{"formula": "Ba6Bi3Se2", "sg": "I4/mmm", "xc": "BEEF-vdW", "volume of the conventional unit cell (22 atoms) [Å³]": 1060}
{"formula": "As₂FeZr₆", "sg": "P-62m", "xc": "vdW-DF-cx", "volume of the conventional unit cell [Å³]": 169.9, "number of formula units Z": 1}
{"formula": "BaO₄Sr₃", "sg": "Pm-3m", "xc": "rigid-ion Morse (force field)", "volume of the conventional unit cell [Å³]": 144.4, "number of formula units Z": 1}
{"formula": "CdMg₂O₃", "sg": "P-3m1", "xc": "DFT (LDA)", "volume of the conventional unit cell (6 atoms) [Å³]": 61.99}
{"formula": "MoO₆Sc₂", "sg": "I-42m", "xc": "DFT-PBEsol", "volume of the conventional unit cell (Z = 2) [Å³]": 215.3, "volume per atom [Å³]": 11.96}
{"formula": "ordered Hg₀.₅Cd₀.₅Se₀.₅S₀.₅", "sg": "R3m", "xc": "r²SCAN+rVV10", "volume of the conventional unit cell (hexagonal axes) [Å³]": 323.5, "number of atoms in the cell": 12}
{"formula": "Mg2Ag3In", "sg": "Cmmm", "xc": "PET-OMat-S (machine-learned potential)", "volume of the conventional unit cell (Z = 4) [Å³]": 458.1, "volume per atom [Å³]": 19.09}
{"formula": "CoNi₂Ta", "sg": "Pmmn", "xc": "DFT-r2SCAN", "volume of the conventional unit cell (8 atoms) [Å³]": 96.48, "volume per atom [Å³]": 12.06}
{"formula": "ordered Hg₀.₅Zn₀.₅S", "sg": "P6₃mc", "xc": "Stillinger-Weber (force field)", "volume of the conventional unit cell [Å³]": 178.5, "number of atoms in the cell": 8}
{"formula": "Ba₂Na₆SrTe₆", "sg": "R-3", "xc": "DFT-PBEsol", "volume of the conventional unit cell (hexagonal axes, 45 atoms) [Å³]": 1564}
{"formula": "Sc2TiMn", "sg": "Fm-3m", "xc": "DFT-r2SCAN", "volume of the conventional unit cell (Z = 4) [Å³]": 325.8}
{"formula": "HgS₄Ti₂", "sg": "P2/m", "xc": "DFT-r2SCAN", "volume of the conventional unit cell (Z = 2) [Å³]": 355.5}
{"formula": "ordered TiS₀.₇₅SeTe₀.₂₅", "sg": "P3m1", "xc": "rev-vdW-DF2", "volume of the conventional unit cell (12 atoms) [Å³]": 257.8}
{"formula": "PdRhZn₂", "sg": "Fm-3m", "xc": "DFT-r2SCAN", "volume of the conventional unit cell (16 atoms) [Å³]": 216.5}
{"formula": "LiAgIn2Se4", "sg": "I-4", "xc": "DFT-r2SCAN", "volume of the conventional unit cell [Å³]": 435.4, "number of atoms in the cell": 16}
{"formula": "ordered PbS₀.₅Se₀.₅", "sg": "P4/nmm", "xc": "DFT (LDA)", "volume of the conventional unit cell [Å³]": 206.1, "number of atoms in the cell": 8}
{"formula": "Pd", "sg": "Fm-3m", "xc": "revPBE", "volume of the conventional unit cell [Å³]": 62.45, "number of atoms in the cell": 4}
{"formula": "AsPd₅Sc", "sg": "P4/mmm", "xc": "DFT-r2SCAN", "volume of the conventional unit cell [Å³]": 112.1, "number of atoms in the cell": 7, "volume per atom [Å³]": 16.02}
{"formula": "PtPdGeSi", "sg": "Pmn21", "xc": "MACE-MPA-0 (machine-learned potential)", "volume of the conventional unit cell (8 atoms) [Å³]": 126.3}
{"formula": "CuLa₂O₆Zr", "sg": "P2₁/c", "xc": "r²SCAN+rVV10", "volume of the conventional unit cell [Å³]": 265.2, "number of atoms in the cell": 20, "volume per atom [Å³]": 13.26}
{"formula": "FMoNaO₃", "sg": "Pc", "xc": "DFT-HSE06", "volume of the conventional unit cell [Å³]": 160.3, "number of formula units Z": 2}
{"formula": "wurtzite AlSb", "xc": "DFT-PBE", "volume of the conventional unit cell (4 atoms) [Å³]": 120.2}
{"formula": "cubic NaO₃Ta", "sg": "Pm-3m", "xc": "PET-MAD-S 1.6 (machine-learned potential)", "volume of the conventional unit cell [Å³]": 61.45, "number of atoms in the cell": 5}
{"formula": "BiCaCdK₂Sb", "sg": "I2₁2₁2₁", "xc": "DFT (LDA)", "volume of the conventional unit cell (24 atoms) [Å³]": 787.4, "volume per atom [Å³]": 32.81}